1. NdScSb (I4/mmm): PBEsol unit cell volume 320.2 Å³, number of formula units Z 4
2. cadmium silicon diphosphide chalcopyrite: r2SCAN volume of the conventional unit cell 339.8 Å³, number of formula units Z 4
3. WRuIrRh (Pmmm): SevenNet-0 (machine-learned potential) unit-cell volume 58.43 Å³, number of atoms in the cell 4
4. elemental bromine (I4/mmm): r²SCAN+D3(BJ) cell volume V (2 atoms) 56.97 Å³, volume per atom 28.48 Å³
5. AgNiI4 (C2): PBEsol unit cell volume 402.5 Å³, number of atoms in the cell 12
6. trititanium aluminide (P63/mmc): PBEsol volume of the unit cell (Z = 2) 128.7 Å³
7. LaCO (C2/m): optPBE-vdW cell volume 209.8 Å³, number of formula units Z 4
8. Fe3Ni12Cu (P4/mmm): r2SCAN unit-cell volume (Z = 1) 173.0 Å³
9. sodium hyperoxide (Pnnm): r²SCAN+rVV10 volume of the unit cell (Z = 2) 77.10 Å³
10. Eu2FeGa8 (P4/mmm): PBE+U unit cell volume 218.6 Å³, number of formula units Z 1
11. GeSi5C6 (Pmm2): HSE06 unit cell volume 126.2 Å³, number of atoms in the cell 12, volume per atom 10.51 Å³
12. HfTiO4 (P-4m2): SevenNet-l3i5 (machine-learned potential) volume of the conventional unit cell (6 atoms) 64.04 Å³, volume per atom 10.67 Å³
13. Ni2CuAl3 (P-3m1): LDA cell volume 70.42 Å³, number of atoms in the cell 6
14. Zn2MnBr6 (Ibam): r²SCAN+U+rVV10 volume of the conventional unit cell (Z = 4) 1102 Å³
15. MoTa2V3C3 (P3m1): HSE06 cell volume (9 atoms) 107.2 Å³
16. VSi2 (Fddd): PET-OMAD-S (machine-learned potential) unit cell volume (Z = 8) 299.4 Å³, volume per atom 12.48 Å³
17. K2NiF4-type Ca2SiO4 (I4/mmm): PET-OMat-S (machine-learned potential) volume of the unit cell 152.6 Å³, number of formula units Z 2
18. Sc7Se6S (R-3): r2SCAN unit cell volume (hexagonal axes) 842.1 Å³, number of atoms in the cell 42, volume per atom 20.05 Å³
19. Ca3La2Bi4 (P-3m1): r2SCAN unit cell volume (18 atoms) 703.3 Å³, volume per atom 39.07 Å³
20. Al2ScInN4 (P4mm): PET-OMAD-S (machine-learned potential) unit cell volume 82.18 Å³, number of formula units Z 1
21. rock-salt InP (Fm-3m): GFN1-xTB (tight binding) volume of the conventional unit cell (8 atoms) 160.9 Å³, volume per atom 20.12 Å³
22. ordered NaBeAs0.25P0.75 (I4mm): SevenNet-l3i5+D3(BJ) (machine-learned potential) unit cell volume (24 atoms) 370.0 Å³
23. Ca2GaTaO6 (I4/m): PBEsol volume of the conventional unit cell 230.4 Å³, number of atoms in the cell 20
24. Pr6OsO12 (R-3): r2SCAN unit cell volume (hexagonal axes) 887.5 Å³, number of atoms in the cell 57, volume per atom 15.57 Å³
25. MnAl3 (P42/mnm): PET-OMat-S (machine-learned potential) unit cell volume 259.0 Å³, number of atoms in the cell 16
26. AlIn3N4 (Pm-3m): PBE unit cell volume 96.66 Å³, number of formula units Z 1
27. In2SSe2 (Cc): PBEsol volume of the conventional unit cell (20 atoms) 557.9 Å³, volume per atom 27.89 Å³
28. Ag2HgSnSe4 (I-42m): LDA cell volume V (16 atoms) 425.9 Å³
29. MgCd3Hg2S6 (P3m1): SevenNet-l3i5+D3(BJ) (machine-learned potential) cell volume 300.6 Å³, number of formula units Z 1, volume per atom 25.05 Å³
30. NiAs-type scandium monotelluride: MS1 unit cell volume (Z = 2) 102.9 Å³, volume per atom 25.73 Å³
31. Na5Ag2Cl7 (R-3m): r²SCAN+rVV10 unit cell volume (hexagonal axes) 896.7 Å³, number of atoms in the cell 42, volume per atom 21.35 Å³
32. Bi2CdO6 (P321): r2SCAN unit-cell volume (Z = 3) 375.3 Å³